Simulation summary

compound & space group & method & isotropically averaged linear thermal expansion coefficient (TEC) at 300 K [×10⁻⁶ K⁻¹] & mode-averaged Grüneisen parameter at T = 300 K & constant-pressure heat capacity at 300 K [J/(mol K)] & entropy (298.15 K) [J/(mol K)] \\
\hline
cubic Ge3Mg8Si & Pm-3m & PET-OMAD-S (machine-learned potential) & 17.88 & 1.509 & 283.3 & 352.3 \\
cubic Ir3Pd & Pm-3m & PBEsol & 7.363 & 2.561 & 101.52 & 146.60 \\